formula  symmetry  system  method  result
YTi2N3  I4/mmm  -  r2SCAN meta-GGA  lowest zone-center optical phonon frequency (negative if imaginary) 186.0 cm-1
Na3B3O4(OH)4  #9  -  HSE06 hybrid DFT  ε∞ 2.25; optical refractive index 1.50; refractive index anisotropy (Δn) 0.038; optical reflectivity at photon energies below Eg 0.040; αel 11.9 Å³ per formula unit
Mo6PtGa  Pm-3  -  r2SCAN meta-GGA  bulk modulus B 264 GPa
Rb2MgZn2S4  #12  -  HSE06 hybrid DFT  calculated electronic band gap 3.75 eV
KAlTe2  #84  -1.5% biaxial strain in the (001) plane  HSE06 hybrid DFT  out-of-plane strain ε⊥ for the (001) orientation 0.323 %
antifluorite Li2Te  Fm-3m  electrons  HSE06 + SOC  Seebeck coefficient S at T = 900 K and doping concentration 1e+18 cm⁻³ -601 μV/K; Seebeck coefficient S at T = 900 K and doping concentration 1e+19 cm⁻³ -403 μV/K; Seebeck coefficient S at T = 900 K and doping concentration 1e+20 cm⁻³ -213 μV/K; Seebeck coefficient S at T = 900 K and doping concentration 1e+21 cm⁻³ -70 μV/K
MnCo5Ga4  #123  -  r2SCAN meta-GGA  bulk modulus B 177 GPa
Y4Pt2Zn  #166  -  r2SCAN meta-GGA  enthalpy of formation -0.89 eV per atom